Crystal	Symmetry	System	Method	Result
TiTaC2	P4/mmm	-	PBEsol	DOS within ~0.2 eV of E_F 0.293 states/eV per atom; Fermi-surface average of v_F 6.859 10⁵ m/s; orientationally averaged unscreened plasma frequency 6.334 eV; Drude ħω_p (ab-plane component) 6.328 eV; c-axis Drude plasma frequency 6.346 eV; ρ_0λ averaged over transport directions 9.181 10⁻¹⁶ Ω m²
indium(I) chloride (InCl)	P4/nmm	-	r²SCAN	calculated monolayer E_g,dir − E_g 0.04 eV; monolayer ionization potential 5.56 eV; vacuum level offset ΔE_vac between the two sides of an isolated layer 0.00 eV; calculated E_g(monolayer) − E_g(bulk) 1.20 eV; net magnetic moment per unit area of a freestanding monolayer 0 μB per nm²
Ti5CN4	C2/m	under +2.25% shear between [001] and [010]	GFN1-xTB (tight binding)	strain-induced change in total energy 1.576 meV per atom; σ_shear 2.394 GPa
mercury sulfide (HgS)	Pnma	-	a fit to the RPA's screening (on r2SCAN's bands)	range-separation parameter μ 1.26 Å⁻¹